{"compound": "InAlSb2", "space_group": "R3m", "system": "Si on Al's site", "method": "r2SCAN+rVV10 with HSE06 band edges", "zero-phonon transition energy for hole capture by the q = 0 defect [eV]": 0.99, "reorganisation energy λ for hole capture by a centre of charge 0 [eV]": 0.15, "average vibrational quantum for hole capture by a center of charge 0 [meV]": 22, "lower bound on the Huang–Rhys factor S for hole capture in charge state 0": 6.7, "crossing-point barrier for nonradiative multiphonon hole capture by the center in charge state 0 [eV]": 1.18, "emission maximum assuming radiative hole capture by a center of charge 0 [eV]": 0.84}
{"compound": "BaLaB12", "space_group": "P4/mmm", "method": "DFT (r2SCAN)", "remark": "metallic, and in good metals electrons carry most of the heat", "K/G": 1.16, "longitudinal sound velocity v_L [km/s]": 8.87, "transverse sound velocity [km/s]": 5.61, "average sound velocity [km/s]": 6.18, "θ_D [K]": 836, "minimum lattice thermal conductivity [W/m·K]": 2.3}
{"compound": "YScO3", "space_group": "R-3", "method": "DD-RSH-CAM with spin-orbit coupling", "calculated band gap [eV]": 7.59, "observed": "YScO3 (amorphous): band gap = 6.0 eV (film)"}
{"compound": "Cs2PbGe2Te4", "space_group": "C2/m", "method": "DFT (PBEsol)", "volume per atom [Å³/atom]": 35.8}
{"compound": "CdGaSbSe", "space_group": "R3m", "method": "r2SCAN+rVV10 and r2SCAN", "electron Fröhlich coupling constant": 0.117, "electron polaron binding energy E_p [meV]": 3.0, "electron polaron effective mass [mₑ]": 0.060, "Fröhlich polaron coupling constant for holes": 0.279, "stabilisation energy of the hole polaron [meV]": 7.1, "hole-polaron mass m_pol [mₑ]": 0.36}
{"compound": "In9BiNi5", "space_group": "P31m", "method": "hybrid DFT (HSE06)", "calculated band gap [eV]": 0.00}
{"compound": "Zr2Rh3In", "space_group": "P-3m1", "method": "DFT (r2SCAN)", "N_4d(E_F) of Zr in states/(eV·Zr atom)": 0.63, "N_4d(E_F) of Rh in states/(eV·Rh atom)": 0.90, "N_5s(E_F) of In in states/(eV·In atom)": 0.043, "N_5p(E_F) of In in states/(eV·In atom)": 0.49}
{"compound": "Hf2Si on Si(001), with segregated H", "method": "r2SCAN with HSE06 band edges", "remark": "this method failed its lab check", "barrier height Φ_Bn [eV]": 0.35, "barrier height Φ_Bp [eV]": 0.77}
{"compound": "PaYCs2Se4", "space_group": "P2/m", "method": "r2SCAN+rVV10", "Y–Se nearest-neighbor distance [angstrom]": 2.90, "Pa–Se nearest-neighbor distance [angstrom]": 2.93, "Cs–Se nearest-neighbor distance [angstrom]": 3.54}
{"compound": "InP", "space_group": "P42/mnm", "method": "r2SCAN+rVV10", "n-type DOS effective mass [mₑ]": 0.093, "N_c at 300 K [cm⁻³]": 7.1e+17, "splitting between the lowest and second-lowest conduction bands [eV]": 0.55, "hole eff. mass [mₑ]": 0.70, "m*_DOS,h [mₑ]": 1.4, "N_v at 300 K [cm⁻³]": 4.3e+19, "observed": "InP (F-43m): hole mass = 0.56 m_e (300 K)"}
{"compound": "Tm2SrO4", "space_group": "Pnma", "method": "hybrid DFT (HSE06)", "remark": "4f levels left out", "calculated band gap [eV]": 5.39}
{"compound": "InCu2LaO4", "space_group": "P-3m1", "system": "(11-20) face, 7.2 Å thin film", "method": "DFT (PBEsol)", "conduction band minimum below the vacuum level [eV]": 3.45}